Formula	Symmetry	Case	Method	Remark	Result	experimental value
trigonal Hf3GaCN	P-3m1	-	r²SCAN	-	energy above hull 66 meV/atom; cohesive energy 6.90 eV/atom; states at Fermi level 0.30 per eV per atom; unenhanced Sommerfeld coefficient 4.20 mJ/(mol K²); density 12.01 g/cm³; formation energy with spin-orbit coupling -1.181 eV/atom	-
trigonal LaRh2O6	P-31m	-1.2% isotropic strain within the (10-10) plane	PBEsol+DMFT	-	electronic heat capacity coefficient γ 52.947 mJ/(mol K²)	-
Rb4MnBr6	R-3c	-	r2SCAN+U+rVV10	-	vibrational entropy (50 K) 114 J/(mol K); vibrational entropy (100 K) 258 J/(mol K); vibrational entropy (200 K) 434 J/(mol K); vibrational entropy (298 K) 541 J/(mol K); vibrational entropy (600 K) 732 J/(mol K); vibrational entropy (1000 K) 871 J/(mol K)	-
orthorhombic NiPd6Cu5	Cmmm	-	r²SCAN	-	energy above hull 5 meV/atom; cohesive energy 4.16 eV/atom; states at Fermi level 0.33 per eV per atom; unenhanced Sommerfeld coefficient 9.5 mJ/(mol K²); density 10.61 g/cm³	-
tetragonal Sr4AgIn3	P4/mmm	-	r²SCAN	-	energy above hull 39 meV/atom; cohesive energy 2.61 eV/atom; states at Fermi level 0.55 per eV per atom; unenhanced Sommerfeld coefficient 10.32 mJ/(mol K²); density 5.12 g/cm³	-
cubic MgPd2Ga	Fm-3m	-	r²SCAN	-	energy above hull 0.0 meV/atom; cohesive energy 3.90 eV/atom; states at Fermi level 0.37 per eV per atom; unenhanced Sommerfeld coefficient 3.52 mJ/(mol K²); density 8.56 g/cm³	-
rhombohedral PtNi	R-3m	+1% (11-20) biaxial strain, out-of-plane dimension fixed	PBEsol+DMFT	-	electronic heat capacity coefficient γ 25.70 mJ/(mol K²)	unstrained Pt0.5Ni0.5 (alloy, disordered fcc, Fm-3m): Sommerfeld coefficient = 12.81 mJ/(mol K²) (polycrystal, disordered, low-temperature specific heat)
orthorhombic LaB2O4F	Pbca	-	r²SCAN	-	vibrational entropy (50 K) 11.2 J/(mol K); vibrational entropy (100 K) 40.0 J/(mol K); vibrational entropy (200 K) 96.0 J/(mol K); vibrational entropy (298 K) 141.6 J/(mol K); vibrational entropy (600 K) 244.8 J/(mol K); vibrational entropy (1000 K) 335.2 J/(mol K)	-
tetragonal BaCuFeO3	P4/nmm	-	PET-OMat, harmonic, on a structure that the potential relaxed and DFT didn't	-	ratio of the lowest phonon gap's upper edge to its lower (1 if there is no gap) by a learned potential 1.02; zero-point energy by a learned potential 49.6 meV per atom; vibrational entropy at 298 K by a learned potential 156.0 J/(mol K)	-
monoclinic Sr2Ni2In3	C2/m	-	r²SCAN	-	energy above hull 96 meV/atom; cohesive energy 3.20 eV/atom; states at Fermi level 0.47 per eV per atom; unenhanced Sommerfeld coefficient 7.70 mJ/(mol K²); density 6.39 g/cm³	-
Ta2Nb4AsP5	Cm	-	PBEsol+DMFT	-	electronic heat capacity coefficient γ 1.82 mJ/(mol K²)	-
orthorhombic Ti4PtZn	Cmmm	with the lattice vectors of Hf4PtZn	PBEsol+DMFT	-	electronic heat capacity coefficient γ 19.350 mJ/(mol K²)	-
orthorhombic In4GaBi	Immm	-	r²SCAN	-	energy above hull 99 meV/atom; cohesive energy 2.38 eV/atom; states at Fermi level 0.42 per eV per atom; unenhanced Sommerfeld coefficient 5.94 mJ/(mol K²); density 7.46 g/cm³; formation energy with spin-orbit coupling 0.072 eV/atom	-
triclinic CuPt2F12	P-1	-	r2SCAN+rVV10	-	vibrational entropy (50 K) 33 J/(mol K); vibrational entropy (100 K) 104 J/(mol K); vibrational entropy (200 K) 242 J/(mol K); vibrational entropy (298 K) 352 J/(mol K); vibrational entropy (600 K) 585 J/(mol K); vibrational entropy (1000 K) 768 J/(mol K)	-
Mo3PtB4	Pmmm	-	PBEsol+DMFT	-	electronic heat capacity coefficient γ 10.624 mJ/(mol K²)	-
rhombohedral Ir2Co5	R-3m	-	PBEsol+DMFT	doubtful: differences from other cells or methods may come from unequal k-meshes, smearings or other settings	electronic heat capacity coefficient γ 71.96 mJ/(mol K²)	-
La8Co2In3	Pmn21	-	r²SCAN	-	energy above hull 22 meV/atom; cohesive energy 4.06 eV/atom; states at Fermi level 0.68 per eV per atom; unenhanced Sommerfeld coefficient 20.8 mJ/(mol K²); density 6.82 g/cm³	-
Sr3Al2P4	C2/c	-	r²SCAN	-	isochoric heat capacity (50 K) 53.1 J/(mol K); isochoric heat capacity (100 K) 118.8 J/(mol K); isochoric heat capacity (200 K) 180.9 J/(mol K); isochoric heat capacity (298 K) 202.5 J/(mol K); isochoric heat capacity (600 K) 218.7 J/(mol K); isochoric heat capacity (1000 K) 222.3 J/(mol K)	-
rock-salt yttrium monosulfide	-	-	r2SCAN with the coupling to phonons	-	Sommerfeld coefficient γ in r2SCAN, with any correction for spin-orbit coupling 3.62 mJ/(mol K²)	Sommerfeld coefficient = 3 mJ/(mol K²) (single crystal, uncertainty 0.001, thermal relaxation calorimetry)
tetragonal Sr2Ir3InGa4	P-4m2	-	r²SCAN	-	energy above hull 114 meV/atom; cohesive energy 4.41 eV/atom; states at Fermi level 0.46 per eV per atom; unenhanced Sommerfeld coefficient 10.7 mJ/(mol K²); density 9.52 g/cm³; formation energy with spin-orbit coupling -0.519 eV/atom	-
orthorhombic BaAl2Sn2	Pnma	-	r²SCAN	-	energy above hull 33 meV/atom; cohesive energy 3.53 eV/atom; states at Fermi level 0.14 per eV per atom; unenhanced Sommerfeld coefficient 1.70 mJ/(mol K²); density 4.89 g/cm³; formation energy with spin-orbit coupling -0.386 eV/atom	-
orthorhombic Y6In3O	Cmc21	-	r²SCAN	-	energy above hull 104 meV/atom; cohesive energy 4.46 eV/atom; states at Fermi level 0.51 per eV per atom; unenhanced Sommerfeld coefficient 12.1 mJ/(mol K²); density 5.43 g/cm³	-
Ba5YSe6	C2/m	-	r2SCAN+rVV10	-	energy above hull 26 meV/atom; cohesive energy 4.95 eV/atom; states at Fermi level 0.23 per eV per atom; unenhanced Sommerfeld coefficient 6.5 mJ/(mol K²); density 5.19 g/cm³	-
La9Sn3N2	P-3m1	-	r²SCAN	-	energy above hull 46 meV/atom; cohesive energy 4.84 eV/atom; states at Fermi level 0.81 per eV per atom; unenhanced Sommerfeld coefficient 26.7 mJ/(mol K²); density 6.78 g/cm³; formation energy with spin-orbit coupling -0.931 eV/atom	-